When CuSeCl in No. 12 is calculated with r2SCAN+rVV10, the volume of the unit cell (Z = 4) is 275.6 Å³ and the volume per atom is 22.97 Å³.
We ran r2SCAN+U+rVV10 on MnH₂Br₆ in C2/c and found that its volume of the unit cell is 921.6 Å³ and its number of atoms in the cell is 36.
When cadmium dichloride (CdCl$_2$) in No. 122 is calculated with PBEsol, the volume of the unit cell is 355.0 Å³, the number of atoms in the cell is 12 and the volume per atom is 29.58 Å³.
We ran PET-OMat-S (machine-learned potential) on BiCsN in No. 12 (remark: doubtful: it relaxed to a cell whose proportions differ from the given one's by over 8%) and found that its volume of the unit cell (12 atoms) is 509.3 Å³ and its volume per atom is 42.44 Å³.
When PbSi$_2$N$_4$ in No. 9 is calculated with SevenNet-l3i5 (machine-learned potential), the volume of the unit cell is 341.3 Å³, the number of formula units Z is 4 and the volume per atom is 12.19 Å³.
We ran r2SCAN+rVV10 on In2S3 in R-3c and found that its volume of the unit cell (hexagonal axes, 30 atoms) is 661.5 Å³.
We ran r2SCAN+U on VInO$_3$ in No. 13 and found that its volume of the unit cell (80 atoms) is 938.4 Å³ and its volume per atom is 11.73 Å³.
We ran r2SCAN on SiSn in No. 186 and found that its volume of the unit cell is 108.7 Å³ and its number of formula units Z is 2.
We ran TPSS on Mg6LaTi in P4/mmm (remark: not the ground state) and found that its volume of the unit cell is 187.6 Å³, its number of atoms in the cell is 8 and its volume per atom is 23.45 Å³.
We ran MS-B86bl on TiVSi in P4/nmm and found that its volume of the unit cell is 87.06 Å³, its number of formula units Z is 2 and its volume per atom is 14.51 Å³.
We ran r2SCAN+D3 on C15 Pt$_2$La in No. 227 and found that its volume of the unit cell (Z = 8) is 471.1 Å³ and its volume per atom is 19.63 Å³.
We ran r2SCAN on Ni$_2$MgBa in No. 51 and found that its volume of the unit cell is 176.1 Å³ and its number of atoms in the cell is 8.
When chalcopyrite cadmium germanium diarsenide is calculated with PET-OMAD-S (machine-learned potential), the volume of the unit cell (Z = 4) is 400.3 Å³.
We ran GFN1-xTB (tight binding) on Ga3Al2As5 in R3m and found that its volume of the unit cell (hexagonal axes) is 692.0 Å³, its number of atoms in the cell is 30 and its volume per atom is 23.07 Å³.
When InSc$_5$N$_5$ in No. 123 is calculated with r2SCAN, the volume of the unit cell is 141.5 Å³, the number of atoms in the cell is 11 and the volume per atom is 12.86 Å³.
When thallium gallium ditelluride (TlGaTe$_2$) in No. 140 is calculated with PBEsol, the volume of the unit cell (16 atoms) is 468.8 Å³.
We ran r2SCAN+rVV10 on aluminium antimonate (AlSbO$_4$) in No. 13 and found that its volume of the unit cell (12 atoms) is 119.2 Å³.
We ran PBEsol on Ni$_6$PdPt in No. 25 and found that its volume of the unit cell is 92.77 Å³, its number of atoms in the cell is 8 and its volume per atom is 11.60 Å³.
When SnPd$_2$Mg in No. 194 is calculated with r2SCAN, the volume of the unit cell is 145.5 Å³ and the number of atoms in the cell is 8.
When W$_6$Ta in No. 69 is calculated with SevenNet-0 (machine-learned potential), the volume of the unit cell (28 atoms) is 461.9 Å³.
When Mg$_4$Ba in No. 139 is calculated with PBE, the volume of the unit cell (10 atoms) is 326.9 Å³.
We ran HSE06 on Li$_2$Si$_3$GeAs$_6$ in No. 1 and found that its volume of the unit cell is 261.6 Å³ and its number of formula units Z is 1.
When Au$_3$AgCa in No. 63 is calculated with r2SCAN, the volume of the unit cell is 419.0 Å³, the number of atoms in the cell is 20 and the volume per atom is 20.95 Å³.
We ran r2SCAN+D3(BJ)-ATM on Na3ScCl6 in R-3 and found that its volume of the unit cell (hexagonal axes, 30 atoms) is 730.1 Å³ and its volume per atom is 24.34 Å³.
We ran r2SCAN on Sr$_2$BaS$_3$ in No. 15 and found that its volume of the unit cell is 707.1 Å³ and its number of atoms in the cell is 24.
We ran r2SCAN+U+rVV10 on CrK$_3$Rb$_3$I$_8$ in No. 12 and found that its volume of the unit cell (30 atoms) is 1401 Å³ and its volume per atom is 46.71 Å³.
When Y<sub>2</sub>MnRh<sub>2</sub> in No. 71 is calculated with PET-OMat-S (machine-learned potential), the volume of the unit cell (Z = 2) is 202.4 Å³.
When Al$_4$Ni$_3$Ag in No. 65 is calculated with HSE06, the volume of the unit cell (Z = 2) is 205.3 Å³.
When Zr$_{30}$KGe$_6$Si$_2$N$_{10}$Te$_4$ in No. 38 is calculated with r2SCAN, the volume of the unit cell is 2015 Å³, the number of atoms in the cell is 106 and the volume per atom is 19.01 Å³.
We ran r2SCAN+SOC on CuMgCsSe$_2$ in No. 67 and found that its volume of the unit cell is 579.5 Å³, its number of formula units Z is 4 and its volume per atom is 28.97 Å³.
We ran HSE06 on Al$_3$CuRu$_2$ in No. 65 and found that its volume of the unit cell (12 atoms) is 156.7 Å³.
We ran vdW-DF3-opt2 on Ni$_2$TaAs$_2$ in No. 164 and found that its volume of the unit cell (Z = 1) is 76.24 Å³.